Computed values

Task: estimate the r2SCAN+U result for CrAg2F7 [C2/c, #15].
Answer: Curie temperature 41 K, mean field temperature 75 K, Curie Weiss temperature -40 K, magnon bandwidth 83 meV, spin wave stiffness 121 meV Å² and exchange stiffness 0.39 pJ/m

Task: estimate the r²SCAN result for RhCo6Sc12 [Im-3, #204].
Answer: Curie temperature 192 K, mean field temperature 274 K and Curie Weiss temperature 274 K